At the HSE06 level, a substitutional N impurity at the O site in orthorhombic calcium titanium oxide (Pnma) (8d site (0.21, 0.54, 0.71)) (remark: further charges may be stable; By its imaginary polar vibration the perfect crystal would distort at 0 K, and these numbers are for the undistorted form) shows a (3+/−) defect level above the top of the valence band of 2.03 eV and a (3+/−) defect level below the bottom of the conduction band of 1.90 eV. According to PBE0, N on O's site next to Ta on Hf's site in monoclinic HfO2 (P21/c) has a (3+/0) defect level above the top of the valence band of 1.79 eV, a (0/−) defect level above the top of the valence band of 5.42 eV and a (−/2−) defect level above the top of the valence band of 5.92 eV. According to HSE06, N vacancy in orthorhombic ZnGeN2 (Pna21) (site 4a at 0.1 0.14 0.39) (remark: further charges may be stable) has a (3+/+) defect level above the top of the valence band of 0.21 eV, a (3+/+) defect level below the bottom of the conduction band of 3.04 eV, a (+/0) defect level above the top of the valence band of 2.68 eV, a (+/0) defect level below the bottom of the conduction band of 0.57 eV, a (0/−) defect level above the top of the valence band of 3.06 eV and a (0/−) defect level below the bottom of the conduction band of 0.19 eV. According to HSE06, a vacancy on the S sublattice in K3Ge(OH)S3·H2O (P-1) (lattice site 2i, frac. coords [0.23, 0.27, 0.91]) (remark: further charges may be stable) has a (2+/0) defect level above the top of the valence band of 1.83 eV and a (2+/0) defect level below the bottom of the conduction band of 2.45 eV. At the r2SCAN with HSE06 band edges level, Sn on Sb's site in AlSnSbO6 (P-31c) (remark: further charges may be stable) shows a (0/−) defect level above the top of the valence band of 1.38 eV and a (0/−) defect level below the bottom of the conduction band of 2.18 eV. At the HSE06 level, a substitutional C impurity at the O site in amorphous Si2N2O (averaged over sites) (remark: this method failed its lab check in oxides; a learned potential made the glass) shows a (2+/+) defect level above the top of the valence band of 0.42 eV, a (2+/+) defect level below the bottom of the conduction band of 4.26 eV, a (+/0) defect level above the top of the valence band of 1.32 eV, a (+/0) defect level below the bottom of the conduction band of 3.37 eV, a (0/−) defect level above the top of the valence band of 2.18 eV and a (0/−) defect level below the bottom of the conduction band of 2.50 eV. According to DD-RSH-CAM, Sn on Ba's site in Ba2Sn3O8 (C2/m) (remark: further charges may be stable) has a (2+/+) defect level above the top of the valence band of 2.73 eV, a (2+/+) defect level below the bottom of the conduction band of 2.79 eV, a (+/0) defect level above the top of the valence band of 2.75 eV and a (+/0) defect level below the bottom of the conduction band of 2.77 eV. According to DD-RSH-CAM, a vacancy on the Se sublattice in AgZn2GaSe4 (I-42m) has a (2+/0) defect level above the top of the valence band of 1.15 eV and a (2+/0) defect level below the bottom of the conduction band of 1.23 eV. According to HSE06, a substitutional N impurity at the O site in Li5AlO4 (pentalithium aluminate) (Pbca) (8c site (0.01, 0.51, 0.75)) has a (+/0) defect level above the top of the valence band of 1.45 eV, a (+/0) defect level below the bottom of the conduction band of 5.18 eV, a (0/−) defect level above the top of the valence band of 3.25 eV and a (0/−) defect level below the bottom of the conduction band of 3.38 eV. According to HSE06, a substitutional O impurity at the Sb site in Sr3AlSb3 (Cmce) (8f site, fractional coordinates 0, 0.21, 0.39) has a (+/−) defect level above the top of the valence band of 0.89 eV and a (+/−) defect level below the bottom of the conduction band of 0.13 eV. At the HSE06 level, a substitutional Hf impurity at the Ga site adjacent to a substitutional Be impurity at the Ga site in monoclinic gallia shows a (+/0) defect level above the top of the valence band of 0.73 eV and a (+/0) defect level below the bottom of the conduction band of 3.46 eV. According to r2SCAN with HSE06 band edges, a substitutional Ni impurity at the Mg site in AgMgVO4 (Pnma) has a (+/0) defect level above the top of the valence band of 0.65 eV, a (+/0) defect level below the bottom of the conduction band of 3.17 eV and a (0/−) defect level above the top of the valence band of 3.09 eV. At the DD-RSH-CAM level, a substitutional Li impurity at the Zn site in spinel zinc thioaluminate shows a (+/−) defect level above the top of the valence band of 0.79 eV and a (+/−) defect level below the bottom of the conduction band of 3.07 eV. According to HSE06, a substitutional Er impurity at the Ag site in Ag2BeGeS4 (I-4) (2c site (0, 0.5, 0.25)) (remark: further charges may be stable; 4f levels left out) has a (2+/0) defect level above the top of the valence band of 1.68 eV and a (2+/0) defect level below the bottom of the conduction band of 0.98 eV. At the DD-RSH-CAM level, Nd on the Sr site in double perovskite Sr2NdTaO6 (remark: further charges may be stable; 4f levels left out) shows a (+/0) defect level above the top of the valence band of 6.06 eV and a (+/0) defect level below the bottom of the conduction band of 0.58 eV. According to HSE06, a substitutional In impurity at the Ge site in Ge5Si11 (P1) (site at 0.49 0.43 0.69, multiplicity 1, Wyckoff letter a) has a (0/−) defect level above the top of the valence band of 0.03 eV and a (0/−) defect level below the bottom of the conduction band of 1.05 eV. At the r2SCAN with HSE06 band edges level, a substitutional O impurity at the F site in Ruddlesden-Popper K3Zn2F7 (8g (0, 0.5, 0.09)) shows a (+/0) defect level above the top of the valence band of 1.17 eV, a (+/0) defect level below the bottom of the conduction band of 5.46 eV, a (0/−) defect level above the top of the valence band of 3.07 eV and a (0/−) defect level below the bottom of the conduction band of 3.55 eV. According to HSE06, a substitutional Cr impurity at the Li site in Rb2Li14Pb3O14 (Immm) (Wyckoff 8l, x/a = 0, y/b = 0.35, z/c = 0.27) (remark: further charges may be stable) has a (4+/3+) defect level above the top of the valence band of 0.04 eV, a (4+/3+) defect level below the bottom of the conduction band of 3.39 eV, a (3+/2+) defect level above the top of the valence band of 2.15 eV, a (3+/2+) defect level below the bottom of the conduction band of 1.28 eV, a (2+/0) defect level above the top of the valence band of 2.78 eV and a (2+/0) defect level below the bottom of the conduction band of 0.64 eV. According to r2SCAN with HSE06 band edges, Mn on Sn's site in BiSnSbO6 (P-31c) (remark: further charges may be stable) has a (0/−) defect level above the top of the valence band of 2.10 eV, a (0/−) defect level below the bottom of the conduction band of 1.34 eV, a (−/2−) defect level above the top of the valence band of 2.67 eV and a (−/2−) defect level below the bottom of the conduction band of 0.77 eV. According to HSE06, a substitutional Ge impurity at the Sb site in Ba2AgSb (Fm-3m) has a (0/−) defect level above the top of the valence band of 0.00 eV and a (0/−) defect level below the bottom of the conduction band of 0.48 eV. At the r2SCAN+rVV10 with HSE06 band edges level, a vacancy on the Tl sublattice in LiTlHPO3 (C2) (remark: further charges may be stable) shows a (−/2−) defect level above the top of the valence band of 4.94 eV and a (−/2−) defect level below the bottom of the conduction band of 0.20 eV. At the DD-RSH-CAM level, S on the O site in LaAgOS (lanthanum silver oxysulfide) (P4/nmm) (remark: further charges may be stable; The perfect crystal gains by a distortion that a defect or a carrier set off in another calculation, so it is probably unstable at 0 K, and these numbers are for the undistorted form) shows a (2+/0) defect level above the top of the valence band of 0.72 eV and a (2+/0) defect level below the bottom of the conduction band of 2.09 eV. According to HSE06, N vacancy in amorphous AlN (mean over sites) (remark: this method failed its lab check in oxides; a learned potential made the glass) has a (0/−) defect level above the top of the valence band of 2.68 eV, a (0/−) defect level below the bottom of the conduction band of 0.83 eV, a (3+/+) defect level above the top of the valence band of 1.13 eV and a (3+/+) defect level below the bottom of the conduction band of 2.39 eV. According to HSE06, a substitutional F impurity at the S site in La4Bi2S9 (Pnma) (4c site (0.5, 0.25, 0.61)) has a (+/−) defect level above the top of the valence band of 1.26 eV and a (+/−) defect level below the bottom of the conduction band of 0.45 eV. At the HSE06 level, a substitutional F impurity at the O site in SrLaGaO4 (strontium lanthanum gallate) (I4mm) (site at 0 0 0.81, multiplicity 2, Wyckoff letter a) (remark: further charges may be stable) shows a (+/0) defect level above the top of the valence band of 4.77 eV and a (+/0) defect level below the bottom of the conduction band of 0.01 eV. According to HSE06, Li in an interstitial position in 1T-titanium(IV) sulfide has a (+/0) defect level above the top of the valence band of 0.62 eV and a (+/0) defect level below the bottom of the conduction band of 0.00 eV. At the HSE06 level, a vacancy on the Cu sublattice in CuZn3InS5 (P1) (site at 0 0 0, multiplicity 1, Wyckoff letter a) shows a (0/−) defect level above the top of the valence band of 0.14 eV and a (0/−) defect level below the bottom of the conduction band of 2.04 eV. At the HSE06 level, a substitutional Si impurity at the As site in SrZn2(AsO4)2 (P2_1/c) (Wyck. 4e, frac. coords [0.06, 0.08, 0.75]) (remark: further charges may be stable) shows a (+/0) defect level above the top of the valence band of 0.62 eV, a (+/0) defect level below the bottom of the conduction band of 4.46 eV, a (0/−) defect level above the top of the valence band of 1.34 eV and a (0/−) defect level below the bottom of the conduction band of 3.74 eV. At the r2SCAN+rVV10 with HSE06 band edges level, Ge vacancy in SnGeS3 (P21/c) (remark: further charges may be stable) shows a (2+/0) defect level above the top of the valence band of 0.55 eV, a (2+/0) defect level below the bottom of the conduction band of 1.61 eV, a (0/2−) defect level above the top of the valence band of 0.66 eV, a (0/2−) defect level below the bottom of the conduction band of 1.51 eV, a (2−/4−) defect level above the top of the valence band of 0.81 eV and a (2−/4−) defect level below the bottom of the conduction band of 1.35 eV. According to r2SCAN+rVV10 with HSE06 band edges, H in an interstitial position in BaMgTe2 (Pnma) has a (+/−) defect level above the top of the valence band of 0.81 eV and a (+/−) defect level below the bottom of the conduction band of 1.14 eV. At the HSE06 level, a vacancy on the Ga sublattice in monoclinic gallium(II) telluride (C2/m) (lattice site 4i, frac. coords [0.26, 0, 0.7]) (remark: further charges may be stable) shows a (−/2−) defect level above the top of the valence band of 1.37 eV, a (−/2−) defect level below the bottom of the conduction band of 0.31 eV, a (2−/3−) defect level above the top of the valence band of 1.37 eV and a (2−/3−) defect level below the bottom of the conduction band of 0.31 eV. At the r²SCAN level, P on Se's site next to a vacancy of W in 2H-WSe2 (P63/mmc) (remark: P_Se–v_W(0) can rearrange into a lower defect; P_Se–v_W can rearrange into a lower defect) shows a (0/−) defect level above the top of the valence band of 0.23 eV.